Computed values

- Ca2Co2RhIr2B4 [Fmmm, orthorhombic]: r2SCAN (ρλ)_max (worst transport axis) 20.9 ×10⁻¹⁶ Ω m²
- La3YV4O16 [C222, orthorhombic]: r2SCAN rms displacement of V along the a axis at 298 K 0.062 Å, square root of the b-axis mean-square displacement of V at 298 K 0.078 Å, rms thermal displacement of V atoms parallel to c at 298 K 0.078 Å, rms displacement of O along the a axis at 298 K 0.091 Å, square root of the b-axis mean-square displacement of O at 298 K 0.109 Å, rms thermal displacement of O atoms parallel to c at 298 K 0.109 Å
- InMo6Te6 [C2/m, monoclinic]: r²SCAN+rVV10 calculated electronic band gap Eg with SOC included 0.00 eV
- VCrB [Pnma, orthorhombic]: r2SCAN absolute value of eQV_zz/h at the chromium nucleus 8.60 MHz, highest NQR transition frequency for Cr 4.62 MHz, Vzz at the B nucleus -0.43 ×10²¹ V/m², quadrupole asymmetry parameter for boron 0.02, absolute value of eQV_zz/h at the boron nucleus 0.421 MHz, highest NQR transition frequency for B 0.210 MHz
- Ba2Rh4BiSb3 [P-4m2, tetragonal]: r2SCAN absolute value of eQV_zz/h at the bismuth nucleus 509 MHz, highest NQR transition frequency for Bi 84.8 MHz
- 2D heterostructure PbFI/Bi2Te2Se: r²SCAN+rVV10 areal binding energy 11.20 meV Å⁻², separation between the two sheets 3.759 Å
- MgCoGe [P4/nmm, tetragonal]: r2SCAN shear modulus of elasticity 57 GPa, tensile modulus 141 GPa
- AgCdInSe3 [Cm, monoclinic]: r²SCAN+rVV10 compression modulus 53 GPa
- NbMnPd14 [P4/mmm, tetragonal]: r2SCAN Vzz at the Nb nucleus -2.21 ×10²¹ V/m², quadrupole asymmetry parameter for niobium 0.00, absolute value of eQV_zz/h at the niobium nucleus 17.1 MHz, highest NQR transition frequency for Nb 2.85 MHz, Vzz at the Mn nucleus -0.16 ×10²¹ V/m², quadrupole asymmetry parameter for manganese 0.00
- CsGdTe2 [R-3m]: r²SCAN with spin–orbit coupling orbital magnetic moment of gadolinium with spins along the a axis 0.019 Bohr magnetons
- ZnMnF6 [R-3, rhombohedral]: r²SCAN+U Vzz at the Zn nucleus -0.59 ×10²¹ V/m², quadrupole asymmetry parameter for zinc 0.00, absolute value of eQV_zz/h at the zinc nucleus 1.74 MHz, highest NQR transition frequency for Zn 0.521 MHz, Vzz at the Mn nucleus -0.196 ×10²¹ V/m², quadrupole asymmetry parameter for manganese 0.00
- CuS2O6F2 [P-1, triclinic]: r²SCAN+U+rVV10 energy above the ground-state hull 0.0 meV atom⁻¹, density ρ 3.10 g/cc
- ordered Hg0.5Cd0.5S [P-4m2, tetragonal]: r²SCAN+rVV10 rms thermal displacement of Hg atoms parallel to c at 298 K 0.197 Å, Hg RMS displacement ⊥ c at 298 K 0.182 Å, rms thermal displacement of Cd atoms parallel to c at 298 K 0.146 Å, Cd RMS displacement ⊥ c at 298 K 0.147 Å, rms thermal displacement of S atoms parallel to c at 298 K 0.131 Å, S RMS displacement ⊥ c at 298 K 0.135 Å
- Zr6MoIn [R-3, rhombohedral]: r2SCAN mean atomic volume 22.0 Å3/atom
- amorphous silicon potassium oxide (K/(Si+K) = 0.29): r²SCAN+rVV10 (remark: a learned potential made the glass) density ρ 2.242 g/cc, tensile modulus 39.760 GPa, average number of nearest neighbors per cation 4.718, mean bond length ⟨d⟩ 2.132 Å, formation energy E_f -2.845 eV per atom
- RbAgSe4 [P212121, orthorhombic]: r²SCAN+rVV10 hydrostatic pressure coefficient of the energy gap -40.9 meV/GPa, calculated dE_g/d ln V 0.80 eV, calculated dE_g^dir/d ln V 0.77 eV, modulus of hydrostatic compression 19.5 GPa
- KRaAs [Pnma, orthorhombic]: r²SCAN+rVV10 Vzz at the As nucleus 3.09 ×10²¹ V/m², quadrupole asymmetry parameter for arsenic 0.75, absolute value of eQV_zz/h at the arsenic nucleus 23.3 MHz, highest NQR transition frequency for As 12.7 MHz
- Mg3Ag2Sn [P4/mmm]: r2SCAN elastic modulus c11 84.3 GPa, elastic modulus c12 49.3 GPa, elastic modulus c13 51.1 GPa, elastic modulus c33 74.2 GPa, elastic modulus c44 11.6 GPa, elastic modulus c66 33.2 GPa
- F-43m AlP(110) on P-4m2 InGaP2(112) [zincblende (110)]: r²SCAN+rVV10 (remark: not checked against measurements) valence band offset Ev(AlP) − Ev(InGaP2) -0.78 eV, conduction band offset Ec(AlP) − Ec(InGaP2) -0.28 eV
- In6Te3SeS2 [P1, triclinic]: r²SCAN+D3(BJ) CBM effective mass 0.22 mₑ
- Bi3Ga5O12 [Ia-3d, cubic], Li at an interstitial site: r²SCAN, against HSE06's band edges donor transition level below the conduction band minimum 0.85 eV, defect acceptor level above the valence band edge 3.55 eV, deepest defect level measured from the nearest band edge 0.85 eV
- YFe4Cu3O12 [Im-3, cubic], moments aligned ↑↑↓↓: mBEEF highest spin magnetic moment among all atomic sites 1.106 Bohr magnetons
- Na2AuSb [Cmcm, orthorhombic], holes in the valence band: r²SCAN with spin–orbit coupling (remark: The undoped crystal's own electrons and holes change the coefficient by 10 μV/K or more up to 10¹⁹ per cm³ at 600 K and up to 10¹⁹ at 900 K, and the second set's often at heavier doping and lower temperature too. Those values, of which some even have their sign reversed, hang on the gap, and on giving electrons and holes the same relaxation time. r2SCAN usually makes a gap too narrow. HSE06 gives these bands a gap of 0.53 eV) Seebeck coefficient (1e+18 cm⁻³ doping, 300 K) 537 uV/K, Seebeck coefficient (1e+19 cm⁻³ doping, 300 K) 340 uV/K, Seebeck coefficient (1e+20 cm⁻³ doping, 300 K) 155 uV/K, Seebeck coefficient (1e+21 cm⁻³ doping, 300 K) 28 uV/K
- HfNi4Cu [F-43m]: r2SCAN elastic modulus c11 310 GPa, elastic modulus c12 148 GPa, elastic modulus c44 104 GPa
- KErO2 [R-3m], K vacancy, in the growth that favours it most: r²SCAN with HSE06 band edges (remark: further charges may be stable) formation energy ΔEf with the Fermi level at the center of the bandgap -0.24 eV
- Sr2IrPtZn6 [Fm-3m, cubic]: r2SCAN unscreened intraband plasma energy 4.01 eV, lowest bulk plasmon energy 12.30 eV, solar absorptivity of the opaque material 61 %, visible light transmission (VLT) through a 10 nm film 43 %, average imaginary part of the interband relative permittivity (800–2500 nm) 4.0
- MoZn5 [Cmmm, orthorhombic]: r2SCAN elastic modulus c11 204 GPa, elastic modulus c12 105 GPa, elastic modulus c13 85.1 GPa, elastic modulus c22 173 GPa, elastic modulus c23 101 GPa, elastic modulus c33 212 GPa
- Ti2CrSi6 [C222, orthorhombic]: r2SCAN elastic modulus c44 117 GPa, elastic modulus c55 123 GPa, elastic modulus c66 154 GPa
- Nb2V5W4 [P-1, triclinic]: r2SCAN elastic modulus c45 -7.1 GPa, elastic modulus c46 12.6 GPa, elastic modulus c56 -3.0 GPa
- rock-salt MgO, complex of substitutional Na on the Mg site and substitutional Ga on the Mg site: PBE0 binding energy (Ga_Mg[+1] + Na_Mg[-1] -> (Ga_Mg-Na_Mg)[0], positive if bound) 0.45 eV, binding energy (Ga_Mg[-1] + Na_Mg[-1] -> (Ga_Mg-Na_Mg)[-2], positive if bound) -0.29 eV
- Sr3Mg4Pd4 [Immm, orthorhombic]: r2SCAN partial DOS of Sr 4d states at EF per eV and Sr atom 0.48, partial DOS of Pd 4d states at EF per eV and Pd atom 0.11
- Li2CuAs [P63/mmc, hexagonal]: r2SCAN spectral width of the hyperbolic regime 0.08 eV, average imaginary part of the interband relative permittivity (800–2500 nm) 0.47